WTi4C5 [R-3m]; GGA-PBE; unit cell volume (hexagonal axes, 30 atoms) 304.9 Å³
V2ON [P4/mmm]; DFT-LDA; unit cell volume 33.67 Å³; number of atoms in the cell 4
FeMo2S4 [C2/c]; r²SCAN; unit cell volume 921.8 Å³; number of atoms in the cell 56; volume per atom 16.46 Å³
YInPb2O7 [Imma]; r²SCAN; unit cell volume (Z = 4) 593.6 Å³
GdMnSb2O8 [P2]; GGA-PBEsol; unit cell volume (12 atoms) 144.7 Å³
moly disilicide [P4/mmm]; r²SCAN; unit cell volume (Z = 1) 49.02 Å³
Pb3SSe2 [Immm]; GGA-PBEsol; unit cell volume (Z = 2) 329.2 Å³
Y2Sc5AlN8 [C222]; r²SCAN; unit cell volume 383.9 Å³; number of formula units Z 2; volume per atom 12.00 Å³